Calculated properties

| crystal | symmetry | method | result |
|---|---|---|---|
| La2Ni2Zn15 | R-3m | r²SCAN | unit cell volume (hexagonal axes, 57 atoms) 902.3 Å³ |
| CdMg₂Te₃ | Cc, no. 9 | r2SCAN+rVV10 | unit cell volume (Z = 4) 810.5 Å³; volume per atom 33.77 Å³ |
| Ca₆SeTe₃S₂ | C2, no. 5 | PET-MAD-S 1.6 (machine-learned potential) | unit cell volume 676.9 Å³; number of formula units Z 2 |
| Mg3Ni | P42/mnm | r²SCAN | unit cell volume (Z = 4) 313.0 Å³; volume per atom 19.56 Å³ |
| Ni3Pt2Sn4 | P3m1 | r²SCAN | unit cell volume (9 atoms) 157.0 Å³; volume per atom 17.44 Å³ |
| AgPdLa₂Ge₂ | P6̄m2, no. 187 | GGA-PBEsol | unit cell volume 137.3 Å³; number of atoms in the cell 6; volume per atom 22.89 Å³ |
| ZnCd2Al2Se6 | P1 | SG4 | unit cell volume 282.7 Å³; number of atoms in the cell 11 |
| LaRu3B2 | P6/mmm | GGA-PBE | unit cell volume 82.32 Å³; number of formula units Z 1 |
| ZrTi2Os3 | P-3m1 | GGA-PBEsol | unit cell volume 91.89 Å³; number of atoms in the cell 6 |
| Cd₂TeS | P4̄m2, no. 115 | PBE+D3(BJ) | unit cell volume 117.3 Å³; number of formula units Z 1 |
| MoTi₂Si₂ | C2/m, no. 12 | r²SCAN | unit cell volume (10 atoms) 147.2 Å³ |
| In₂NP | P3m1, no. 156 | GGA-PBEsol | unit cell volume 80.52 Å³; number of formula units Z 1 |
| V₅BGe₃ | P6₃/mcm, no. 193 | GGA-PBE | unit cell volume 231.3 Å³; number of formula units Z 2; volume per atom 12.85 Å³ |
| AlZn₂AgTe₄ | I4̄2m, no. 121 | HISS | unit cell volume (16 atoms) 471.7 Å³; volume per atom 29.48 Å³ |
| TcRb₆P₄ | P6₃mc, no. 186 | r2SCAN+rVV10 | unit cell volume 758.6 Å³; number of formula units Z 2 |
| ZrHfSrBaO₆ | Pmmm, no. 47 | GGA-PBEsol | unit cell volume 142.3 Å³; number of formula units Z 1 |
| Ni3CoO4 | Cmmm | r2SCAN+U | unit cell volume 148.5 Å³; number of atoms in the cell 16 |
| PdNi₂Y₂ | Immm, no. 71 | r²SCAN | unit cell volume 183.7 Å³; number of atoms in the cell 10; volume per atom 18.37 Å³ |
| HfO₂ | P4₂/nmc, no. 137 | GGA-PBE | unit cell volume 66.25 Å³; number of formula units Z 2 |
| AlTi | C2/m, no. 12 | r²SCAN | unit cell volume 386.4 Å³; number of atoms in the cell 24 |
| PdSe | Fm3̄m, no. 225 | GGA-PBE | unit cell volume (8 atoms) 150.2 Å³ |
| Al₂ZnSr₆ | Immm, no. 71 | r²SCAN | unit cell volume (Z = 4) 1429 Å³ |
| CrPbO₄ | P2₁/c, no. 14 | r²SCAN | unit cell volume 352.6 Å³; number of atoms in the cell 24 |
| Sn₄Ti₈ON₃ | P3̄m1, no. 164 | r²SCAN | unit cell volume (Z = 1) 231.7 Å³; volume per atom 14.48 Å³ |
| orthorhombic SnCd₂O₄ | - | LDA | unit cell volume 173.3 Å³; number of formula units Z 2; volume per atom 12.38 Å³ |
| CoTaSi | F4̄3m, no. 216 | r²SCAN | unit cell volume (12 atoms) 174.9 Å³ |
| cubic BAs | F4̄3m, no. 216 | GFN1-xTB (tight binding) | unit cell volume (8 atoms) 104.5 Å³; volume per atom 13.06 Å³ |
| Sc3In2AlN6 | C2/m | PET-MAD-S 1.6 (machine-learned potential) | unit cell volume 269.7 Å³; number of atoms in the cell 24; volume per atom 11.24 Å³ |
| Fe₄Sr₂P₃Br₃ | Amm2, no. 38 | PET-OMat-S (machine-learned potential) | unit cell volume (24 atoms) 534.0 Å³ |
| HfTa3N4 | C2/m | vdW-DF-cx | unit cell volume (Z = 2) 176.0 Å³ |
| Tl2MnCl5Br | I4mm | r²SCAN | unit cell volume 478.0 Å³; number of formula units Z 2 |
| TaMn2P2 | I4/mmm | GGA-PBEsol | unit cell volume 122.5 Å³; number of atoms in the cell 10 |